PdInTaO6 (No. 102)
functional: r2SCAN
cell volume V (18 atoms): 211.1 Å³
volume per atom: 11.73 Å³